Calculated properties

Calculations on Ba2ZnBi2 (Cmc21) with r2SCAN+rVV10 yield a mean Bader charge (Ba) of 1.26 e, a mean Bader charge (Zn) of 0.09 e and a mean Bader charge (Bi) of -1.31 e.